DFT results

Task: estimate the r2SCAN meta-GGA result for Ti3Zr in Pmm2.
Answer: energy above the hull (EAH) 71 meV/atom, E_coh 4.86 eV/atom, electronic density of states at the Fermi level N(EF) 0.88 per eV per atom, bare Sommerfeld coefficient 8.32 mJ/(mol K²) and ρ 5.16 g/cc

Task: estimate the r2SCAN meta-GGA result for Fe5Mn2SiB2 in P4/mbm.
Answer: energy above the hull (EAH) 123 meV/atom, E_coh 4.84 eV/atom, electronic density of states at the Fermi level N(EF) 0.33 per eV per atom, bare Sommerfeld coefficient 7.8 mJ/(mol K²) and ρ 7.20 g/cc

Q: What does r2SCAN meta-GGA give for LaHfGa in P4/nmm?
A: The energy above the hull (EAH) is 82 meV/atom, the E_coh is 4.78 eV/atom, the electronic density of states at the Fermi level N(EF) is 0.82 per eV per atom, the bare Sommerfeld coefficient is 5.76 mJ/(mol K²), the ρ is 8.23 g/cc and the energy of formation including the spin-orbit interaction is -0.402 eV/atom.

Task: estimate the r2SCAN meta-GGA result for MnCuGeS4 in Imma.
Answer: energy above the hull (EAH) 52 meV/atom, E_coh 3.82 eV/atom, electronic density of states at the Fermi level N(EF) 0.34 per eV per atom, bare Sommerfeld coefficient 5.53 mJ/(mol K²) and ρ 4.28 g/cc